La2Y3Co (P-1, No. 2)
functional: r2SCAN
energy above hull: 77 meV/atom
cohesive energy: 4.12 eV/atom
states at Fermi level: 0.92 per eV per atom
unenhanced Sommerfeld coefficient: 12.96 mJ/(mol K²)
density: 5.43 g/cm³

Y4ZrAl5 (P4/mmm, No. 123)
functional: r2SCAN
energy above hull: 72 meV/atom
cohesive energy: 4.43 eV/atom
states at Fermi level: 0.37 per eV per atom
unenhanced Sommerfeld coefficient: 8.7 mJ/(mol K²)
density: 4.28 g/cm³

Eu2RhAl4Ge2 (I4/mmm, No. 139)
functional: r2SCAN
energy above hull: 0.0 meV/atom
cohesive energy: 4.32 eV/atom
states at Fermi level: 0.50 per eV per atom
unenhanced Sommerfeld coefficient: 10.62 mJ/(mol K²)
density: 6.03 g/cm³

Sr3Ga2TaO9 (P-3m1, No. 164)
functional: r2SCAN
energy above hull: 57 meV/atom
cohesive energy: 5.73 eV/atom
states at Fermi level: 0.20 per eV per atom
unenhanced Sommerfeld coefficient: 7.2 mJ/(mol K²)
density: 6.61 g/cm³
formation energy with spin-orbit coupling: -2.761 eV/atom